First-principles data

* HfAg9 in C2/m: DFT-r2SCAN optical absorption per unit volume of a small spherical particle in water between 400 and 700 nm 18 μm²/μm³, optical absorption per unit volume of a small spherical particle in water between 700 and 1350 nm 4.3 μm²/μm³
* AlGeTe in R-3m, electron transport: r2SCAN+SOC (remark: The undoped crystal's own electrons and holes change the coefficient by 10 μV/K or more up to 10¹⁸ per cm³ at 900 K, and the second set's often at heavier doping and lower temperature too. Those values hang on the gap, and on giving electrons and holes the same relaxation time. r2SCAN usually makes a gap too narrow. HSE06 gives these bands a gap of 1.19 eV) thermoelectric power at 600 K and a carrier density of 1e+18 cm⁻³ -416 uV/K, thermoelectric power at 600 K and a carrier density of 1e+19 cm⁻³ -248 uV/K, thermoelectric power at 600 K and a carrier density of 1e+20 cm⁻³ -147 uV/K, thermoelectric power at 600 K and a carrier density of 1e+21 cm⁻³ -69 uV/K